Calculated properties

Formula, Space group, Functional, Surface energy [J/m2]
(20-1)-oriented monoclinic Mn2Fe3 surface, C2/c, r2SCAN, 1.98